DFT (r2SCAN) gives LaNiPO [P4/nmm] a plasma frequency ω_p of 4.01 eV, a square root of the mean-square Fermi velocity of 5.54 ×10⁵ m/s, a figure of merit ρ_0λ of 17.1 ×10⁻¹⁶ Ω m², a ħω_p,min of 0.42 eV, a largest intraband plasma frequency of 4.90 eV and a ρλ product along the best axis of 11.5 ×10⁻¹⁶ Ω m².

DFT (r2SCAN) predicts that orthorhombic Zr-Ti-Pd compound Zr2TiPd3 [Imma] has a plasma frequency ω_p of 3.48 eV, a square root of the mean-square Fermi velocity of 3.23 ×10⁵ m/s, a figure of merit ρ_0λ of 14.9 ×10⁻¹⁶ Ω m², a ħω_p,min of 2.60 eV, a largest intraband plasma frequency of 3.94 eV and a ρλ product along the best axis of 11.6 ×10⁻¹⁶ Ω m².